PBEsol+DMFT predicts that ScTiP₂ in R3̄m has a maximum PM-phase persistent d-shell moment of 0.180 μ_B, a max. instantaneous d moment of 1.574 μ_B and a ratio of the quasiparticle effective mass to the band mass of 1.151.
r2SCAN predicts that Ag₂HgIrF₈ in P2/m has a Néel temperature of 17 K, a mean-field transition temperature T_MF of 26 K, a Θ_CW of -26 K, a magnon bandwidth of 14 meV, a maximum spin-wave velocity of 11 km/s and a lowest spin-wave speed c_min of 4.1 km/s.
SevenNet-0 (machine-learned potential) predicts that the Ga_Al defect (5-fold site) in LaAl₃Si in I4mm (sublattice concentration 1/15) has a ΔE_sub of -0.20 eV.
r2SCAN with HSE06 band edges predicts that F on O's site in Sr2GeO4 in P21/c (site 4e at 0.14 0.17 0.14, in the growth that favours it most) has an E_form at the VBM (q = +1) of -2.22 eV, an E_form at the VBM (q = 0) of 2.12 eV and an E_form at the VBM (q = -1) of 5.50 eV.
Boltzmann equation in PET-MAD, on a structure that the potential relaxed and DFT didn't predicts that zircon-type ScAsO₄ (temperature: 300) has a Tr(κ_L)/3 at 300 K (BTE, ML interatomic potential) of 10.63 W/(m·K), a κ_L along the highest-κ_L direction (BTE, MLIP, 300 K) of 13.29 W/(m·K), a lowest principal lattice thermal conductivity (LTC) at 300 K from a phonon BTE calculation with a machine learning potential (MLP) of 9.30 W/(m·K), a ratio of maximum to minimum directional lattice thermal conductivity at 300 K from the Boltzmann transport equation with a machine learning interatomic potential of 1.43, a mean lattice contribution to the thermal conductivity at 300 K with all elements monoisotopic (Boltzmann equation, machine-learnt potential) of 10.65 W/(m·K) and an avg. phonon linewidth/frequency (300 K, BTE, ML potential) of 1.57 %.
r2SCAN+rVV10 gives amorphous B₀.₄₂Si₀.₄Al₀.₁₁Zn₀.₀₇O₁.₆₆₅ (remark: a learned potential made the glass) a constant-volume specific heat (harmonic approximation, 100 K) of 0.290 J g⁻¹ K⁻¹, a constant-volume specific heat (harmonic approximation, 150 K) of 0.435 J g⁻¹ K⁻¹, a constant-volume specific heat (harmonic approximation, 200 K) of 0.561 J g⁻¹ K⁻¹, a constant-volume specific heat (harmonic approximation, 250 K) of 0.669 J g⁻¹ K⁻¹, a constant-volume specific heat (harmonic approximation, 300 K) of 0.761 J g⁻¹ K⁻¹ and a constant-volume specific heat (harmonic approximation, 400 K) of 0.906 J g⁻¹ K⁻¹.
WC predicts that Cd₅Cu in P4/mmm (remark: doubtful: the k-mesh, or the interpolation on it, may be too coarse) has a density of electronic states g(E) within roughly 0.2 eV on either side of the Fermi level of 0.381 states/eV per atom.
PBE+U gives MoBr₃ in Pmmn (remark: in its own antiferromagnetic order) a net magnetic moment μ of 0.00 μB per atom.
r2SCAN predicts that ZrPdAg in P6₃/mmc has a Zr 4d projected DOS at the Fermi level (states/eV per Zr atom) of 1.16, a Pd 4d projected DOS at the Fermi level (states/eV per Pd atom) of 0.13 and an Ag 4d projected DOS at the Fermi level (states/eV per Ag atom) of 0.084.
mBEEF predicts that Pt2Ni3Pb4 in P3m1 (at 9 GPa) has a calculated energy gap of 0.00 eV.
r2SCAN+U predicts that Ca₃FeScSi₃O₁₂ in Ia3̄ has a modulus of elasticity in shear of 84.3 GPa, a modulus of elasticity of 213 GPa, a Poisson's ratio of 0.26, a density ρ of 3.68 g/cm3, an inverse volume compressibility of 149 GPa and a universal anisotropic index of 0.06.
r2SCAN gives YTlS₂ in R3̄m (same cell size and shape as YTlSe₂) a calculated energy gap of 1.79 eV.
r2SCAN predicts that Sc₆P₂Te₃S in C2/m has an interband ε_2 at 0.5 eV of 35, an interband ε_2 at 0.75 eV of 9.7, an interband ε_2 at 1 eV of 4.1, an interband ε_2 at 1.25 eV of 5.0, an interband ε_2 at 1.5 eV of 7.3 and an interband ε_2 at 2 eV of 10.
r2SCAN predicts that SrBi₆V₄O₂₀ in P1̄ has a Pugh's ductility index (B/G) of 1.64, a P-wave velocity V_P of 3.68 km/s, a transverse wave speed c_T of 2.13 km/s, a mean acoustic wave velocity of 2.37 km/s, a Debye temp. of 286 K and a glass limit of κ_lat of 0.73 W/(m·K).
r2SCAN+rVV10 predicts that P-3m1 HfS2(0001) on Pna21 ZnSiN2(100) has an ideal work of separation of 0.45 J/m2, a minimum distance across the interface d_min of 1.87 Å and a potential step due to the interface dipole of 0.03 eV.
r2SCAN + SOC gives ThGa2 in I41/amd (remark: The undoped crystal's own electrons and holes change the coefficient by 10 μV/K or more up to 10²⁰ per cm³ at 300 K, up to 10²⁰ at 600 K and up to 10²¹ at 900 K, and the second set's often at heavier doping and lower temperature too. Those values hang on the overlap, and on giving electrons and holes the same relaxation time. r2SCAN can close a real gap. HSE06 gives these bands no gap) an undoped a-axis Seebeck coefficient at 300 K of -4 μV K⁻¹, an undoped a-axis Seebeck coefficient at 600 K of 1 μV K⁻¹, an undoped a-axis Seebeck coefficient at 900 K of 4 μV K⁻¹, a thermopower S (undoped, c direction, 300 K) of 7 μV K⁻¹, a thermopower S (undoped, c direction, 600 K) of 17 μV K⁻¹ and a thermopower S (undoped, c direction, 900 K) of 16 μV K⁻¹.